Calculated properties

| Formula | Symmetry | Theory | Result |
|---|---|---|---|
| Ac2Ta2O7Cl2 | C2/m | DFT (r2SCAN) | volume of the unit cell (26 atoms) 412.9 Å³ |
| Nb3N2 | No. 167 | DFT (r2SCAN) | unit cell volume (hexagonal axes) 372.9 Å³; number of formula units Z 6 |